Computed values

compound, space group, method, heat capacity at 50 K and constant volume [J/(mol K)], heat capacity at 100 K and constant volume [J/(mol K)], heat capacity at 200 K and constant volume [J/(mol K)], heat capacity at 298 K and constant volume [J/(mol K)], heat capacity at 600 K and constant volume [J/(mol K)], heat capacity at 1000 K and constant volume [J/(mol K)]
LiNbO3-type ZnTiO3, R3c, r2SCAN, 11.5, 37.0, 76.0, 96.0, 116.0, 121.5
MnGeSe3, No. 11, r2SCAN+rVV10, 46.0, 88.0, 113.0, 119.0, 123.5, 124.0
Gd2CBr, No. 194, r2SCAN, 34.4, 63.2, 84.4, 92.0, 97.6, 98.8
La2Zr2O7 pyrochlore, -, r2SCAN, 40, 101, 184, 222, 258, 268
CaMgTe2, R-3m, r2SCAN+rVV10, 41.2, 74.4, 92.0, 96.0, 98.8, 99.6
Mo3Zn2N, No. 213, r2SCAN, 29.4, 78.0, 117.0, 132.0, 144.6, 147.6
ScZr2, No. 63, r2SCAN, 23.4, 52.2, 67.8, 71.7, 74.1, 74.4
BiFeSbO6, No. 149, r2SCAN+U, 27.9, 72.9, 141.3, 177.3, 210.6, 219.6
Y2MgTe4, C2/m, r2SCAN+rVV10, 77.7, 134.4, 162.4, 168.7, 172.9, 174.3
CsAg4Cl7, No. 71, r2SCAN+rVV10, 145, 230, 277, 289, 296, 299
MgZnSe2, No. 122, r2SCAN+rVV10, 30.4, 60.8, 85.6, 92.8, 98.0, 99.2
Li4PbSnO6, No. 5, r2SCAN, 35, 98, 194, 240, 282, 293
HgCd2Se2S, No. 36, r2SCAN+rVV10, 66.6, 108.0, 135.6, 142.8, 148.2, 148.8
GaAlP2, I-42d, r2SCAN, 14.4, 37.6, 70.4, 84.0, 95.6, 98.0
olivine-type NaLuSiO4, -, r2SCAN, 18.2, 53.2, 100.1, 125.3, 157.5, 168.0
InWO4, No. 65, r2SCAN+U, 16.8, 46.8, 89.4, 112.8, 138.0, 145.2